| crystal | space group | case | lab value | functional | result |
|---|---|---|---|---|---|
| LiBa3Pu2O9 | Cm | - | - | HSE | computed smallest direct band-gap energy E$_g$,dir 2.76 eV |
| monoclinic ZrSe$_3$ (zirconium triselenide) | P2$_1$/m | structure relaxed with r2SCAN+rVV10 | - | HISS | computed smallest direct band-gap energy E$_g$,dir 1.72 eV |
| triclinic MgTaF$_6$ | P$\bar{1}$ | - | - | HSE | computed smallest direct band-gap energy E$_g$,dir 2.39 eV |
| Pb2O3 | P21/c | - | - | GGA-PBEsol | computed smallest direct band-gap energy E$_g$,dir 1.18 eV |
| monoclinic La$_2$O(CN$_2$)$_2$ | C2/c | - | - | HSE | computed smallest direct band-gap energy E$_g$,dir 4.77 eV; theoretical density 4.97 g/cc; energy above the lowest-energy combination of other phases 19 meV/atom |
| monoclinic IrOsSbTeS$_2$ | P2$_1$ | - | - | HSE | computed smallest direct band-gap energy E$_g$,dir 1.69 eV; computed E$_g$^SOC 1.11 eV |
| Sr2YFe3O8 | P4/mmm | - | - | HSE | computed smallest direct band-gap energy E$_g$,dir 2.86 eV |
| AlAs (aluminium arsenide) | - | r²SCAN-relaxed geometry | smallest direct gap = 2.9 eV (300 K) | DD-RSH-CAM with spin-orbit coupling | computed smallest direct band-gap energy E$_g$,dir 3.01 eV |
| orthorhombic La$_4$N$_2$S$_3$ | Pnnm | - | - | GW (G₀W₀@r²SCAN) | computed smallest direct band-gap energy E$_g$,dir 2.59 eV; Z(VBM) 0.75; quasiparticle renormalization factor Z at the CBM 0.80; computed E$_g$^SOC 2.01 eV; computed spin-orbit-corrected direct band-gap energy 2.58 eV |
| Ti3O3N2 | Cm | - | - | HSE | computed smallest direct band-gap energy E$_g$,dir 2.97 eV; computed E$_g$^SOC 2.84 eV |
| tetragonal RbLiU$_2$S$_5$ | I4/mcm | - | - | HSE | computed smallest direct band-gap energy E$_g$,dir 1.88 eV |
| monoclinic CrHfO$_5$ | C2/m | - | - | r²SCAN+rVV10 | computed smallest direct band-gap energy E$_g$,dir 1.89 eV |